Q: What does r2SCAN give for Sc4Ti2MgZnN2 [I4/mmm]?
A: The lowest optical phonon at the zone centre (negative if imaginary) is 61.41 cm⁻¹.

Q: What does r2SCAN+D3(BJ) give for HfPtSSe3 [P3m1]?
A: The lowest optical phonon at the zone centre (negative if imaginary) is 22.72 cm⁻¹.

Q: What does r2SCAN give for chalcopyrite AgInSe2 (+0.5% (110) biaxial strain)?
A: The lowest optical phonon at the zone centre (negative if imaginary) is 25.09 cm⁻¹.

Q: What does PET-OMat-S (machine-learned potential) give for Cu2FeAlO4 [P-3m1]?
A: The lowest optical phonon at the zone centre (negative if imaginary) is 60.49 cm⁻¹.

Q: What does PBEsol give for WC-type MoP (sheared by +1.5% between the [11-20] and [1-100] axes)?
A: The lowest optical phonon at the zone centre (negative if imaginary) is 410.0 cm⁻¹, the electron-phonon coupling constant λ is 0.269 and the electrons' mean free path at 300 K is 11.18 nm.

Task: estimate the r2SCAN result for Ir3In2Al [P4/mmm] (+3.6% biaxial strain in the (001) plane).
Answer: lowest optical phonon at the zone centre (negative if imaginary) 65.58 cm⁻¹

Task: estimate the PBEsol result for V5Ru [Cmmm] (-0.75% biaxial strain in the (100) plane).
Answer: lowest optical phonon at the zone centre (negative if imaginary) 215.9 cm⁻¹

Q: What does HSE06 give for BeHg2Zn2Se5 [I-4m2] (+2.4% uniaxial strain along [100])?
A: The lowest optical phonon at the zone centre (negative if imaginary) is 27.18 cm⁻¹.